Computed values

| crystal | space group | system | functional | ΔE$_{f}$ [eV] |
|---|---|---|---|---|
| Sn$_{2}$SSe$_{2}$Te | P3m1, trigonal | neutral antisite tellurium on the selenium sublattice (site 2 of 2), 24-atom cell, from the pure elements | PBE+D3(BJ) | 0.5 |
| Hf$_{4}$Zr$_{4}$C$_{3}$N$_{5}$ | P1, triclinic | neutral missing hafnium atom (site 4 of 4), 32-atom cell, from the pure elements | MACE-MPA-0 (machine-learned potential) | 5.4 |